Y3Ni3Bi2Sb [P3m1]
functional: r²SCAN
unit-cell volume (Z = 1): 197.5 Å³

Zn2BeSi2O7 [P-421m, tetragonal]
functional: r²SCAN
unit-cell volume (Z = 2): 251.3 Å³

ZnFe5O8 [I-4m2, tetragonal]
functional: r²SCAN+U
unit-cell volume: 304.1 Å³
number of formula units Z: 2

GaSc2N3 [P3m1, trigonal]
functional: GGA-PBEsol
unit-cell volume: 79.79 Å³
number of formula units Z: 1

CdAlGeN3 [P21, monoclinic]
functional: GGA-PBEsol
unit-cell volume (12 atoms): 145.2 Å³

Ta3Ru4Rh2B6 [P1, triclinic]
functional: r²SCAN
unit-cell volume (15 atoms): 168.3 Å³

α-quartz silica
functional: MACE-MPA-0 (machine-learned potential)
unit-cell volume (Z = 3): 120.3 Å³

GaO [F-43m]
functional: GFN1-xTB (tight binding)
unit-cell volume (8 atoms): 127.8 Å³

bismuth telluride (Bi2Te3) [Cm, monoclinic]
functional: SCAN+rVV10
unit-cell volume: 349.0 Å³
number of formula units Z: 2

niobium tin carbide MAX phase
functional: r²SCAN0
unit-cell volume (8 atoms): 124.6 Å³
volume per atom: 15.58 Å³

strontium peroxide (SrO2) [Pnma, orthorhombic]
functional: PET-MAD-S 1.6 (machine-learned potential)
remark: doubtful: it relaxed to a cell whose proportions differ from the given one's by over 8%
unit-cell volume: 205.5 Å³
number of formula units Z: 4

SrLa2NbO6 [R-3]
functional: r²SCAN
unit-cell volume (hexagonal axes, 30 atoms): 461.1 Å³
volume per atom: 15.37 Å³

CdZn2O3 [Cm]
functional: GGA-PBE
unit-cell volume: 332.4 Å³
number of atoms in the cell: 24
volume per atom: 13.85 Å³

K2NiBr6 [C2/m, monoclinic]
functional: r²SCAN+rVV10
unit-cell volume: 582.3 Å³
number of formula units Z: 2
volume per atom: 32.35 Å³

NiAs-type chromium monotelluride
functional: GGA-PBE
remark: not the ground state
unit-cell volume (4 atoms): 89.34 Å³

ZrNb2 [Fd-3m, cubic]
functional: r²SCAN
unit-cell volume (Z = 8): 482.9 Å³

LaPaPd2Si6 [P4mm, tetragonal]
functional: r²SCAN
unit-cell volume (10 atoms): 178.0 Å³

ErCoC [P42/mmc, tetragonal]
functional: r²SCAN
unit-cell volume: 88.50 Å³
number of atoms in the cell: 6

HfPtSi [F-43m, cubic]
functional: PET-OMat-S (machine-learned potential)
unit-cell volume (12 atoms): 226.1 Å³

AgNbO3 [Pbcm]
functional: r²SCAN
unit-cell volume: 489.6 Å³
number of atoms in the cell: 40
volume per atom: 12.24 Å³

NiPt2Se3 [P42/mbc, tetragonal]
functional: HSE
unit-cell volume: 913.9 Å³
number of atoms in the cell: 48

Pb5MnS6 [C2/m]
functional: r²SCAN+rVV10
unit-cell volume (24 atoms): 592.6 Å³

PdBi [P63/mmc, hexagonal]
functional: PET-OMAD-S (machine-learned potential)
unit-cell volume: 88.24 Å³
number of atoms in the cell: 4

MgHgS2 [P-4m2, tetragonal]
functional: r²SCAN
unit-cell volume (4 atoms): 96.99 Å³